Q: What does r2SCAN+rVV10 with HSE06 band edges give for K₄GeSe₄ in P4̄3n (remark: only lower bounds)?
A: The n type limit below conduction band is 0.20 eV.